Calculated properties

[DFT (r2SCAN)] Cr2GeVSe6 in R3 (remark: has imaginary modes; without LO-TO splitting): ω_max(Γ) = 256 1/cm
[DFT-PBEsol] ordered In0.2Al0.8P0.4As0.6 in I-4m2, no. 119 (remark: without LO-TO splitting): ω_max(Γ) = 433 1/cm
[DFT-PBEsol] ordered Ga0.25Al0.75P0.5Sb0.5 in Cm, no. 8 (remark: without LO-TO splitting): ω_max(Γ) = 423 1/cm
[PET-OMat-S (machine-learned potential)] Ga2AlAsSb2 in I-4m2, no. 119, ε_[110] = -1%, uniaxial (remark: without LO-TO splitting): ω_max(Γ) = 235 1/cm
[MACE-MPA-0 (machine-learned potential)] ordered W0.5Mo0.5Si2C3 in P3m1, no. 156 (remark: without LO-TO splitting): ω_max(Γ) = 736 1/cm
[hybrid DFT (HSE06)] Z-phase TaCrN (remark: without LO-TO splitting): ω_max(Γ) = 614 1/cm
[rVV10] C4H10O in P1, no. 1, pressure: 1.5 GPa (remark: without LO-TO splitting): ω_max(Γ) = 3239 1/cm
[DFT (r2SCAN)] ZrPdSi2 in R-3m, no. 166 (remark: without LO-TO splitting): ω_max(Γ) = 323 1/cm